Simulation summary

DD-RSH-CAM predicts that a native O interstitial in post-aragonite BaCO3 (remark: further charges may be stable) has an acceptor ionization energy (0/−) of 3.74 eV, an Ec − ε(0/−) of 5.06 eV, an ε(−/2−) − Ev of 3.87 eV and an Ec − ε(−/2−) of 4.92 eV.
r²SCAN predicts that Mo2MnB2 (molybdenum manganese boride) (P4/mbm) has a magnetic moment of 0.00 μ_B/atom.
r2SCAN+rVV10 predicts that PbAl2I2Br6 (C2/m) has an elastic stiffness constant C11 of 20.2 GPa, an elastic stiffness constant C12 of 9.5 GPa, an elastic stiffness constant C13 of 8.1 GPa, an elastic stiffness constant C22 of 9.6 GPa, an elastic stiffness constant C23 of 7.9 GPa and an elastic stiffness constant C33 of 21.1 GPa.
r2SCAN+rVV10 shifted to the HSE06 gap gives HoPSeS3 (P-1) a n(589 nm) at 42° from the b axis of 2.39, a n(589 nm) at 41° from c of 2.46 and a principal refractive index at 589 nm (19° from a) of 2.60.
r2SCAN+rVV10 gives Si49Te51 glass (at.%) (remark: a learned potential made the glass; this method failed its lab check; its conductivities tend to be low) a harmonic (Allen-Feldman) thermal conductivity at 600 K of 0.139 W/m-K.
GFN1-xTB (tight binding) predicts that In4Ga2P5As (P3m1) (uniaxially strained by +1.5% along [1-100]) has a mean atomic volume of 25.1 Å³/atom.
r2SCAN+rVV10 predicts that I41/amd Mo2N(001) on P212121 BeO2H2(011) (remark: this method failed a lab check: work of separation) has a work per unit area to separate the interface into two free surfaces of 0.798 J m⁻².
PBEsol predicts that CoCN2 (P63/mmc) has a lowest optical phonon frequency at Γ (imaginary shown as negative) of 78.29 cm^-1.
r²SCAN gives intermetallic MgZnIn (P63/mmc) a reflectance trough wavelength of 520 nm and a reflectance at the local minimum of the reflection spectrum of 81 %.
HSE06 with spin-orbit coupling where it matters, at 300 K predicts that rhombohedral Al4C3 (R-3m) has an electron density-of-states effective mass (HSE06) of 0.91 m₀.
PBEsol predicts that Cd2SiO4 (C2/m) has a lowest optical phonon frequency at Γ (imaginary shown as negative) of 72.69 cm^-1.
r²SCAN predicts that intermetallic Y3Pt5Cu2 (P4/mbm) has a density of states at the Fermi energy including spin-orbit interaction of 0.41 per eV per atom and a cohesion energy calculated with SO coupling of 5.53 eV per atom.
r2SCAN+SOC gives Zr3Ni4Ge4 (zirconium nickel germanide) (Immm) (remark: The undoped crystal's own electrons and holes change the coefficient by 10 μV/K or more up to 10²⁰ per cm³ at 300 K, up to 10²¹ at 600 K and up to 10²¹ at 900 K, and the second set's often at heavier doping and lower temperature too. Those values hang on the overlap, and on giving electrons and holes the same relaxation time. HSE06 gives these bands no gap) a ratio of a-axis electrical conductivity to relaxation time at 300 K without doping of 120 ×10¹⁸ per Ω m s, a ratio of a-axis electrical conductivity to relaxation time at 600 K without doping of 130 ×10¹⁸ per Ω m s, a ratio of a-axis electrical conductivity to relaxation time at 900 K without doping of 130 ×10¹⁸ per Ω m s, an undoped electrical conductivity over relaxation time along the b axis at 300 K of 78 ×10¹⁸ per Ω m s, an undoped electrical conductivity over relaxation time along the b axis at 600 K of 91 ×10¹⁸ per Ω m s and an undoped electrical conductivity over relaxation time along the b axis at 900 K of 99 ×10¹⁸ per Ω m s.
r²SCAN predicts that Na2AuAs (sodium gold arsenide) (Cmcm) has an electron effective mass along [001] of 0.080 m₀, an electron effective mass along the a axis of 0.47 m₀ and an electron effective mass along [010] of 0.83 m₀.
r2SCAN with HSE06 band edges predicts that a Ge antisite on the Te site in BaGeTeO6 (P312) has a zero-phonon energy for electron capture at a centre of charge -1 of 2.60 eV, a relaxation energy for electron capture in charge state -1 of 1.78 eV, a mean phonon energy Eph for capture of an electron by the -1 charge state of 64 meV, a lower-bound estimate of the Huang–Rhys parameter S for electron trapping in charge state -1 of 27.9 and a classical activation energy for non-radiative electron capture by a centre of charge -1 of 0.09 eV.
a test of r2SCAN's magnetic order (no splitting calculated) gives MgRuO4 (magnesium ruthenium oxide) (I41md) (remark: not an altermagnet) an average altermagnetic splitting ⟨ΔE⟩ from HSE06 of 0.000 eV.
r²SCAN predicts that InWN3 (Pna21) has a magnetic moment of 0.00 μ_B/atom.
r²SCAN gives intermetallic MnAg4Au5 (P4/mmm) a mean atomic volume of 17.4 Å³/atom.
r²SCAN gives Rh8Pt3 (C2/m) a real permittivity ε′ at 633 nm of -35 and an Im(ε) at 633 nm of 30.
r²SCAN gives Ca2TaIr4Ge3 (calcium tantalum iridium germanide) (P-4m2) an orbital-resolved DOS at EF for Ca 3d (eV⁻¹ per Ca atom) of 0.42, an orbital-resolved DOS at EF for Ta 5d (eV⁻¹ per Ta atom) of 1.06, an orbital-resolved DOS at EF for Ir 5d (eV⁻¹ per Ir atom) of 0.51, an orbital-resolved DOS at EF for Ge 4s (eV⁻¹ per Ge atom) of 0.045 and an orbital-resolved DOS at EF for Ge 4p (eV⁻¹ per Ge atom) of 0.39.
r2SCAN+U and HSE06 gives beta-LiFePO4 a frequency ω of the strongest infrared-active mode of 955 cm^-1, an integrated intensity of the strongest infrared absorption band of 1063 km/mol, a total intensity of the IR-active modes of 4648 km/mol and an ωLO,max of 1160 cm^-1.
r²SCAN predicts that Na2MgSn2S6 (sodium magnesium tin sulfide) (C2/m) has an E_form of -1.02 eV per atom.
rMS-RPBEl gives a neutral B antisite on the N site in Mg3BN3 (P63/m) (pure-element reservoirs, 28-atom supercell) a formation energy E_f of 4.97 eV.
r2SCAN+rVV10 predicts that CaSc2Te4 (calcium scandium telluride) (Imma) has a Bader partial charge averaged over Ca sites of 1.45 e, a Bader partial charge averaged over Sc sites of 1.71 e and a Bader partial charge averaged over Te sites of -1.22 e.